Simulation summary

Task: estimate the r²SCAN result for Fe2V13 [P-1].
Answer: enthalpy of formation 0.0 eV per atom

Task: estimate the PET-OMat-S (machine-learned potential) result for TlPdMg4 [I422].
Answer: enthalpy of formation -0.2 eV per atom